Simulation summary

compound & space group & method & net magnetization [μ_B/atom] \\
\hline
tetragonal SrTeSe2 & P-421m, No. 113 & r²SCAN+rVV10 & 0.00 \\